Calculated properties

When Cd-site In in stannite CdCu2SiTe4 (in the growth environment that most promotes this defect) is calculated with r2SCAN+rVV10 with HSE06 band edges, the formation energy with the Fermi level at midgap is 0.67 eV.

When F on O's site in CdSO4·H2O [P21/c] (site 4e at 0.28 0.1 0.23, in the growth that favours it most) is calculated with r2SCAN with HSE06 band edges, the formation energy with the Fermi level at midgap is 0.73 eV.

When Se-site Br in As2Se3 [C2/m, #12] (Wyckoff position 4i (0.47, 0, 0.71), at the chemical potential limit that most favours the defect) is calculated with r2SCAN+rVV10 with HSE06 band edges, the formation energy with the Fermi level at midgap is 0.72 eV.

When a vacant S site in rhombohedral β-CuSCN (Δμ from equilibrium with the host's decomposition products) is calculated with r2SCAN with HSE06 band edges, the formation energy with the Fermi level at midgap is 0.75 eV.

When Hg-site Li in Cd2HgMgS4 [I-42m, #121] (in the growth environment that most promotes this defect) is calculated with r2SCAN+rVV10 with HSE06 band edges (remark: further charges may be stable), the formation energy with the Fermi level at midgap is 0.39 eV.

We ran r2SCAN with HSE06 band edges on a vacant B site in Hg2AgBS4 [Pmn2_1, #31] (in the growth environment that most promotes this defect) (remark: further charges may be stable) and found that its formation energy with the Fermi level at midgap is 1.73 eV.

We ran r2SCAN+rVV10 with HSE06 band edges on interstitial Cl in antifluorite K2PtCl6 [Fm-3m] (in equilibrium with the phases into which the crystal would decompose) (remark: further charges may be stable) and found that its formation energy with the Fermi level at midgap is 2.33 eV.

When a vacant S site in C4H7ClN2Na2O4S [Imma, #74] (Δμ from equilibrium with the host's decomposition products) is calculated with r2SCAN+rVV10 with HSE06 band edges, the formation energy with the Fermi level at midgap is 1.79 eV.

We ran r2SCAN with HSE06 band edges on In-site Mg in CuPt-ordered In0.5Ga0.5P (in the growth environment that most promotes this defect) and found that its formation energy with the Fermi level at midgap is 0.44 eV.

When a vacant O site in Te4O9 [R-3, #148] (Wyckoff site 18f, x = 0.02, y = 0.17, z = 0.26, chemical potentials fixed by the decomposition phases) is calculated with r2SCAN+rVV10 with HSE06 band edges (remark: further charges may be stable), the formation energy with the Fermi level at midgap is 1.32 eV.

When Cu vacancy in CuP10 [P-1] (site 2i at 0.23 0.12 0.47, in the growth that favours it most) is calculated with r2SCAN+rVV10 with HSE06 band edges (remark: further charges may be stable), the formation energy with the Fermi level at midgap is 0.64 eV.

We ran r2SCAN with HSE06 band edges on Cd-site Li in Cd3SiO5 [P4/nmm, #129] (Wyckoff position 4d (0, 0, 0), growth conditions most favorable for the defect) (remark: further charges may be stable) and found that its formation energy with the Fermi level at midgap is 1.51 eV.